CaSc2O4 in Cmcm
functional: DFT (r2SCAN)
net magnetisation: 0.00 μB per formula unit

Eu4MgSe2Te3 in R3m
functional: DFT (PBEsol)
remark: another spin order may be lower
magnetic moment: 27.91 μB per formula unit

Ti2CCl2 MXene
functional: vdW-DF3-opt2
magnetic moment: 0.00 μB per formula unit

Yb4O4Se3 in C2/m
functional: DFT (r2SCAN)
magnetic moment: 3.43 μB per formula unit

Ag2CrTi2S6 in C2/m, no. 12
functional: DFT (r2SCAN)
total spin moment: 0.00 μB/formula unit

ZrTi4Be5 in P4/mmm, no. 123
functional: DFT (r2SCAN)
net magnetic moment: 0.00 μB per formula unit

Cs5BaPd9Se12 in Cm
functional: DFT (r2SCAN)
net magnetic moment: 0.00 μB/formula unit

Mn5Ti4O18 in C2/m
functional: r2SCAN+U
remark: the magnetic order is undecided
magnetic moment: 9.00 μB per formula unit